Simulation summary

RbCaBi (P4/nmm); r2SCAN+rVV10; net magnetic moment μ 0.00 Bohr magnetons per atom
Na$_7$CuF$_9$ (P1); r2SCAN (remark: the magnetic order is undecided); net magnetic moment μ 0.06 Bohr magnetons per atom
CoV3O6 (R3); r2SCAN+rVV10; net magnetic moment μ 0.20 Bohr magnetons per atom
Ir$_5$PtBe$_4$ (P4/mmm); r2SCAN; net magnetic moment μ 0.00 Bohr magnetons per atom
Cs3NaPb8O18 (C2/m); r2SCAN+rVV10; net magnetic moment μ 0.00 Bohr magnetons per atom
TiFe$_4$Si$_3$ (P4/mmm); r2SCAN; net magnetic moment μ 0.00 Bohr magnetons per atom
K$_4$HgP$_2$ (R-3m); r2SCAN+D3; net magnetic moment μ 0.00 Bohr magnetons per atom
RbFeF$_3$ (Cmmm); r2SCAN+U; net magnetic moment μ 0.00 Bohr magnetons per atom; vs experimental value: RbFeF3 (phase not stated): saturation moment per atom 0.103 μB (1.46 K, weak spontaneous moment)
RbSb$_2$Se$_4$ (P-1); r2SCAN+rVV10; net magnetic moment μ 0.00 Bohr magnetons per atom
NaNiCuP$_2$ (I-4m2); r2SCAN; net magnetic moment μ 0.00 Bohr magnetons per atom
Na$_3$CoO$_4$ (Pmn2$_1$); r2SCAN; net magnetic moment μ 0.00 Bohr magnetons per atom
Dion–Jacobson layered perovskite CsLaNb$_2$O$_7$; HSE06; net magnetic moment μ 0.00 Bohr magnetons per atom